DFT results

r2SCAN meta-GGA predicts that Mg3NF3 in No. 221 has a vibrational entropy at 50 K of 2.8 J/(mol K), a vibrational entropy at 100 K of 21.0 J/(mol K), a vibrational entropy at 200 K of 75.6 J/(mol K), a vibrational entropy at 298 K of 126.0 J/(mol K), a vibrational entropy at 600 K of 233.1 J/(mol K) and a vibrational entropy at 1000 K of 319.2 J/(mol K).
r2SCAN meta-GGA predicts that Y3Mg3Ir2Cu in No. 189 has an E_above_hull of 0.0 meV atom⁻¹, an atomisation energy per atom of 4.50 eV/atom, a Fermi-level density of states of 0.62 per eV per atom, an unrenormalised electronic heat capacity coefficient of 13.14 mJ/(mol K²), a density of 7.05 g/cm3 and a ΔEf with SOC of -0.535 eV/atom.
r2SCAN+rVV10 gives C8H24As6BiN2RbS12 in No. 148 a vibrational entropy at 50 K of 140 J/(mol K), a vibrational entropy at 100 K of 356 J/(mol K), a vibrational entropy at 200 K of 713 J/(mol K), a vibrational entropy at 298 K of 977 J/(mol K), a vibrational entropy at 600 K of 1550 J/(mol K) and a vibrational entropy at 1000 K of 2063 J/(mol K).
r2SCAN meta-GGA gives pyrochlore terbium ruthenate (Tb2Ru2O7) a molar heat capacity at constant volume at 50 K of 33 J/(mol K), a molar heat capacity at constant volume at 100 K of 86 J/(mol K), a molar heat capacity at constant volume at 200 K of 168 J/(mol K), a molar heat capacity at constant volume at 298 K of 212 J/(mol K), a molar heat capacity at constant volume at 600 K of 255 J/(mol K) and a molar heat capacity at constant volume at 1000 K of 267 J/(mol K).
r2SCAN meta-GGA gives Y8Ir in No. 189 an E_above_hull of 64 meV atom⁻¹, an atomisation energy per atom of 4.66 eV/atom, a Fermi-level density of states of 0.92 per eV per atom, an unrenormalised electronic heat capacity coefficient of 19.62 mJ/(mol K²), a density of 5.50 g/cm3 and a ΔEf with SOC of -0.196 eV/atom.
r2SCAN meta-GGA gives Sc4GeAs2Se in P2/m an E_above_hull of 15 meV atom⁻¹, an atomisation energy per atom of 5.04 eV/atom, a Fermi-level density of states of 0.15 per eV per atom, an unrenormalised electronic heat capacity coefficient of 2.88 mJ/(mol K²) and a density of 4.84 g/cm3.
r2SCAN meta-GGA predicts that Zn2Ga5Sn in No. 71 has an E_above_hull of 126 meV atom⁻¹, an atomisation energy per atom of 2.42 eV/atom, a Fermi-level density of states of 0.35 per eV per atom, an unrenormalised electronic heat capacity coefficient of 6.56 mJ/(mol K²), a density of 6.71 g/cm3 and a ΔEf with SOC of 0.127 eV/atom.
r2SCAN meta-GGA gives LaCoGa2 in Cmcm an E_above_hull of 162 meV atom⁻¹, an atomisation energy per atom of 4.04 eV/atom, a Fermi-level density of states of 0.58 per eV per atom, an unrenormalised electronic heat capacity coefficient of 5.44 mJ/(mol K²) and a density of 7.49 g/cm3.
r2SCAN meta-GGA predicts that Mg3Rh4Sn4 in No. 71 has an E_above_hull of 114 meV atom⁻¹, an atomisation energy per atom of 4.05 eV/atom, a Fermi-level density of states of 0.50 per eV per atom, an unrenormalised electronic heat capacity coefficient of 13.0 mJ/(mol K²), a density of 7.88 g/cm3 and a ΔEf with SOC of -0.413 eV/atom.
r2SCAN meta-GGA gives Hf2Ta4Ge3C3 in No. 15 an E_above_hull of 30 meV atom⁻¹, an atomisation energy per atom of 7.24 eV/atom, a Fermi-level density of states of 0.45 per eV per atom, an unrenormalised electronic heat capacity coefficient of 12.8 mJ/(mol K²), a density of 12.64 g/cm3 and a ΔEf with SOC of -0.654 eV/atom.
r2SCAN meta-GGA gives La2Ir3AgGe4 in No. 115 an E_above_hull of 61 meV atom⁻¹, an atomisation energy per atom of 5.49 eV/atom, a Fermi-level density of states of 0.47 per eV per atom, an unrenormalised electronic heat capacity coefficient of 11.0 mJ/(mol K²), a density of 10.78 g/cm3 and a ΔEf with SOC of -0.727 eV/atom.
PBEsol+DMFT gives VNiC in No. 189 a linear specific heat coefficient γ of 12.573 mJ/(mol K²).